Simulation summary

We ran DFT (PBEsol) on Ag4Ba2Ca2F4S3Te [I4mm, tetragonal] and found that its cell volume V (Z = 2) is 619.4 Å³.
When ordered In0.5GaAl0.5O3 [Cm, monoclinic] is calculated with MACE-MPA-0 (machine-learned potential), the cell volume V is 231.3 Å³ and the number of atoms in the cell is 20.
When SrPb2Sb2 [R-3m] is calculated with DFT (r2SCAN), the unit-cell volume (hexagonal axes, 15 atoms) is 532.4 Å³.
When ClGe2PZr2 [P4mm, tetragonal] is calculated with PET-MAD-S 1.6 (machine-learned potential), the cell volume (6 atoms) is 110.1 Å³.